Computed values

Compound; Symmetry; Functional; Result
Fr₂NiCrS₄; P1̄; r2SCAN+rVV10; volume per atom 29.6 A^3/atom
YScAl6; P-6m2; r²SCAN; "Y 4d partial density of states at the Fermi level per eV per Y atom 0.55; Sc 3d partial density of states at the Fermi level per eV per Sc atom 0.69; Al 3p partial density of states at the Fermi level per eV per Al atom 0.24"
ordered Mg₃Sb₁.₅P₀.₅(111); Ia3̄; r2SCAN+rVV10; E_vac − E_VBM 4.48 eV
VCuSn₄; P4/mcc; r²SCAN; "mean Bader charge on vanadium atoms 0.58 e; mean Bader charge on copper atoms -0.16 e; mean Bader charge on tin atoms -0.11 e"